First-principles data

Crystal & Symmetry & Case & Functional & Remark & Result \\
\hline
CsLiPuO$_3$ & #11 & - & r2SCAN meta-GGA & - & volume 18.0 Å³ per atom \\
GaAl3N4 & R3m & - & vdW-DF & - & volume 11.2 Å³ per atom \\
KAgSe (110) & #129 & outermost layer a half layer of Ag, subsurface KSe, from the bulk band edges & r2SCAN+rVV10 & - & surface electron affinity (EA) 3.15 eV \\
Al0.125Ga0.875N/In0.375Ga0.625N on In0.125Ga0.875N(0001) & - & - & HSE06 with spin–orbit coupling & this method failed a lab check: barrier for holes & valence-band edge of the first layer above that of the second layer -0.364 eV \\
BaAg$_2$Se$_2$ & #164 & p-type carriers & r2SCAN with spin–orbit coupling & The undoped crystal's own electrons and holes change the coefficient by 10 μV/K or more up to 10¹⁸ per cm³ at 900 K, and the second set's often at heavier doping and lower temperature too. Those values hang on the gap, and on giving electrons and holes the same relaxation time. r2SCAN usually makes a gap too narrow. HSE06 gives these bands a gap of 1.50 eV & maximum power factor per unit relaxation time (PF/τ) at 300 K 11 ×10¹⁰ W/(m K² s); maximum power factor per unit relaxation time (PF/τ) at 600 K 37 ×10¹⁰ W/(m K² s); maximum power factor per unit relaxation time (PF/τ) at 900 K 65 ×10¹⁰ W/(m K² s) \\
2H-WSe2 & P63/mmc & Zn on W's site & r2SCAN+rVV10 with HSE06 band edges & further charges may be stable & (+1/0) donor level above the valence band 0.05 eV; (+1/0) donor level below the conduction band 1.45 eV; (0/−1) acceptor level above the valence band 0.37 eV; (0/−1) acceptor level below the conduction band 1.13 eV; (−1/−2) double acceptor level above the valence band 1.10 eV; (−1/−2) double acceptor level below the conduction band 0.40 eV \\
γ′-Fe4N & Pm-3m & (210) surface & r2SCAN meta-GGA & - & specific surface energy 2.03 J m⁻² \\
Cu$_2$HgSnSe$_2$Te$_2$ & #42 & +1% uniaxial strain parallel to [010] & optB88-vdW & - & DOS near E$_F$ (about ±0.2 eV) 0.141 states/eV per atom; strain energy 0.423 meV/atom; uniaxial stress (+ tensile, − compressive) 0.413 GPa \\
GaHfSe & #129 & - & r2SCAN meta-GGA & - & second-order elastic constant C$_{11}$ 162 GPa; second-order elastic constant C$_{12}$ 132 GPa; second-order elastic constant C$_{13}$ 66.2 GPa; second-order elastic constant C$_{33}$ 185 GPa; second-order elastic constant C$_{44}$ 75.1 GPa; second-order elastic constant C$_{66}$ 103 GPa \\
Sc$_4$Ir$_5$In & #123 & - & r2SCAN meta-GGA & - & occupation n_3d per Sc atom 1.9; barycentre of the filled part of the Sc 3d band referenced to the Fermi energy -3.10 eV; occupation n_5d per Ir atom 8.1; barycentre of the filled part of the Ir 5d band referenced to the Fermi energy -3.13 eV; occupation n_5s per In atom 1.0; barycentre of the filled part of the In 5s band referenced to the Fermi energy -7.33 eV \\
beta-beryllium oxide & - & S$_{O}$ & r2SCAN with HSE06 band edges & - & ZPL (e⁻ capture at q = +1) 7.31 eV; Franck-Condon shift d$_{FC}$ for capture of an electron by a center of charge +1 1.24 eV; avg. phonon energy (e⁻ capture at q = +1) 104 meV; lower limit on the Huang–Rhys factor for electron capture by a center of charge +1 11.9; classical nonradiative multiphonon (NMP) barrier for electron capture in charge state +1 7.45 eV; E$_{em}$ (radiative e⁻ capture, initial charge +1) 6.07 eV \\
tantalum disulfide (TaS$_2$) & #166 & - & r2SCAN+rVV10 & - & magnetic moment per atom 0.00 Bohr magnetons per atom \\
Sr$_2$CuO$_4$ & #139 & - & HSE06 hybrid DFT & - & volume 13.0 Å³ per atom \\
Hf–Si–Y–O glass (20.3 at.% Hf, 7.9 at.% Si, 6.2 at.% Y and 65.6 at.% O) & - & - & r2SCAN+rVV10 & a learned potential made the glass & specific heat capacity in the harmonic approximation at 500 K 0.399 J g⁻¹ K⁻¹; specific heat capacity in the harmonic approximation at 600 K 0.415 J g⁻¹ K⁻¹ \\
NaPO3 & P-1 & interstitial Li, in the growth that favours it most & r2SCAN with HSE06 band edges & further charges may be stable & defect formation energy at the valence band maximum (q = +1) -2.94 eV \\
Sc$_2$FeCuC & #123 & - & r2SCAN meta-GGA & - & position of the reflectivity dip 410 nm; reflectivity at the bottom of the spectral dip 39 % \\